lead monoselenide (PbSe) (P6₃mc) by HSE06 + SOC → minimum electron effective mass m*_e,min over all directions 0.14 m_0, electron effective mass along the heaviest direction 0.21 m_0, conduction-band density-of-states effective mass 0.53 m_0, effective density of states in the conduction band at room temperature 9.7e+18 cm^-3, effective mass (holes) 0.071 m_0, hole effective mass along the lightest direction 0.061 m_0; vs measured: PbSe (Fm-3m): electron mass = 0.07 m_e (300 K), hole mass = 0.34 m_e (300 K)